First-principles data

* Sr<sub>3</sub>AlSb<sub>3</sub> (Cmce, no. 64), at 600 K: r²SCAN+rVV10 lattice thermal conductivity κ<sub>L</sub> in the a direction 0.76 W m-1 K-1, b-axis lattice thermal conductivity 0.77 W m-1 K-1, lattice thermal conductivity κ<sub>l</sub> in the c direction 0.93 W m-1 K-1
* AgPdF5 (Immm): HSE maximum absolute local magnetic moment on Ag (atomic-sphere integration) 0.35 Bohr magnetons
* Y<sub>2</sub>Pt<sub>3</sub>ZnGe<sub>4</sub> (P-4m2, no. 115): r²SCAN theoretical E<sub>g</sub> (with SOC) 0.00 eV
* Fe<sub>2</sub>Sb (P4/nmm, no. 129): r²SCAN mean Fe Bader volume 12.4 Å3, mean Sb Bader volume 24.2 Å3
* Ba<sub>3</sub>SiS<sub>5</sub> (Pnma, no. 62): r²SCAN+rVV10 and r²SCAN Fröhlich coupling constant α for electrons 2.45, conduction-band polaron binding energy 72 meV, polaron mass for electrons 1.2 m0, average ħω_LO 28 meV
* ordered Sr<sub>0.25</sub>Ca<sub>0.75</sub>CO<sub>3</sub> (R32, no. 155): r²SCAN + spin-orbit coupling spin splitting of the valence band 0.00 meV, conduction-electron spin splitting 0.00 meV
* Pm-3m RuAl(110) on P3221 SiO2(01-11): r²SCAN+rVV10 shortest distance across the interface 1.86 Å
* C<sub>20</sub>H<sub>24</sub>CoN<sub>14</sub>O<sub>4</sub> (P-1, no. 2): r²SCAN+rVV10 shifted to the HSE06 gap long-wavelength limit of the optical refractive index n<sub>∞</sub> 1.67, optical permittivity ε<sub>opt</sub> 2.79, real part of the complex refractive index at 589 nm 1.69, double refraction at long wavelengths 0.235, 589 nm birefringence 0.253, Abbe value 45
* Zr<sub>6</sub>ON (P312, no. 149): LDA (remark: doubtful: it includes the strain energy of another functional's geometry) formation enthalpy -1.34 eV atom⁻¹
* Ca<sub>2</sub>FeAlO<sub>5</sub> (Ima2, no. 46): r²SCAN+U √⟨u_a²⟩ of Al at 298 K 0.060 Å, rms displacement of Al along the b axis at 298 K 0.065 Å, u<sub>rms</sub> of Al along c at 298 K 0.067 Å, √⟨u_a²⟩ of O at 298 K 0.084 Å, rms displacement of O along the b axis at 298 K 0.080 Å, u<sub>rms</sub> of O along c at 298 K 0.093 Å
* Pb on In2AsP(110): r²SCAN with HSE06 band edges (remark: this method failed a lab check: a barrier's change between two contacts on one III–V crystal; this method failed a lab check: a barrier's change between two nitrides or other such compounds on Si or Ge) hole Schottky barrier 0.62 eV
* Cu(001) on a rock salt-structured MgO(001) substrate: r²SCAN+rVV10 (remark: this method failed a lab check: a work of adhesion's change between two substrates) interfacial cleavage energy 0.760 J/m², W<sub>ad</sub> (capped at 2γ_metal) 0.763 J/m², wetting angle θ 128 degrees [expt.: Cu on MgO: work of adhesion 1.92 J/m² ((100) face, 298 K, solid Cu film, assumes film roughness factor 1.14, adsorption calorimetry)]
* HgNbBr<sub>6</sub> (C2/m, no. 12): r²SCAN+rVV10 effective mass of electrons in the layer plane 2.8 m0, m<sub>e</sub>* (DOS) 4.5 m0, effective density of states in the conduction band at 300 K 2.4e+20 per cm³, energy separation to the next conduction band of the same spin 0.03 eV, effective mass of holes 1.1 m0, in-plane hole effective mass m*<sub>h</sub>,∥ 0.76 m0
* ZnGeAs<sub>2</sub> (P-4m2, no. 115), n-type carriers: r²SCAN + spin-orbit coupling (remark: The undoped crystal's own electrons and holes change the coefficient by 10 μV/K or more up to 10¹⁹ per cm³ at 300 K, up to 10²⁰ at 600 K and up to 10²⁰ at 900 K, and the second set's often at heavier doping and lower temperature too. Those values hang on the overlap, and on giving electrons and holes the same relaxation time. r2SCAN can close a real gap) S at carrier concentration 1e+18 cm⁻³ and T = 300 K 0 μV K⁻¹, S at carrier concentration 1e+19 cm⁻³ and T = 300 K -6 μV K⁻¹, S at carrier concentration 1e+20 cm⁻³ and T = 300 K -39 μV K⁻¹
* Co<sub>3</sub>RuNi<sub>4</sub>Si<sub>4</sub> (Cc, no. 9): GGA-PBEsol atomic volume 10.8 Å³/atom
* ordered inverse spinel Zn<sub>2</sub>TiO<sub>4</sub>, positive charge carriers (holes): r²SCAN + spin-orbit coupling S at carrier concentration 1e+18 cm⁻³ and T = 600 K 791 μV K⁻¹, S at carrier concentration 1e+19 cm⁻³ and T = 600 K 593 μV K⁻¹, S at carrier concentration 1e+20 cm⁻³ and T = 600 K 394 μV K⁻¹, S at carrier concentration 1e+21 cm⁻³ and T = 600 K 198 μV K⁻¹
* TbCoSi (Pnma, no. 62): r²SCAN minimum Co–Si interatomic distance 2.38 Å, minimum Tb–Co interatomic distance 2.81 Å
* Hg<sub>3</sub>STe<sub>2</sub> (P6<sub>3</sub>mc, no. 186): Stillinger-Weber (force field) frequency of the lowest Γ-point optical mode (negative values denote imaginary frequencies) 19.36 cm-1
* Ag<sub>3</sub>MnCl<sub>7</sub> (Cm, no. 8): r²SCAN+U+rVV10 plasma frequency 0.79 eV, rms electron group velocity at E<sub>F</sub> 1.19 ×10⁵ m/s, ρ<sub>0</sub> × λ 107 ×10⁻¹⁶ Ω m², smallest intraband plasma frequency 0.58 eV, maximum plasma frequency 0.97 eV, resistivity scaling figure of merit ρλ for the best axis 83.0 ×10⁻¹⁶ Ω m²
* Hg<sub>3</sub>CrO<sub>2</sub>F<sub>6</sub> (C2/m, no. 12): HSE theoretical lowest direct bandgap 2.52 eV, theoretical E<sub>g</sub> (with SOC) 2.47 eV
* CaZr<sub>2</sub>TeO<sub>8</sub> (Cmmm, no. 65), V<sub>Zr</sub>: HSE (−1/−2) level relative to the valence band maximum 1.73 eV, (−1/−2) level's depth below the conduction band minimum 2.21 eV, (−2/−4) level relative to the valence band maximum 2.70 eV, (−2/−4) level's depth below the conduction band minimum 1.24 eV
* TaFe<sub>2</sub>Ru (F-43m, no. 216): r²SCAN atomic volume 13.8 Å³/atom
* monoclinic NaPu(PO₄)₂ (No. 12): r²SCAN m<sub>e</sub>* (DOS) 17 m0, effective density of states in the conduction band at 300 K 1.7e+21 per cm³, energy separation to the next conduction band of the same spin 0.20 eV, energy separation to the opposite-spin conduction band minimum 0.61 eV, effective mass of holes 3.4 m0, hole DOS effective mass 3.3 m0
* TiIr5 (F-43m): HSE (remark: doubtful: it includes the strain energy of another functional's geometry) formation enthalpy 0.11 eV atom⁻¹